spin-polarised G₀W₀@HSE06 run on NiCaO2 [Fd-3m], start: HSE06 finished: margin from the conduction edge up to the lowest empty d level by G0W0 from HSE06 = 0.21 eV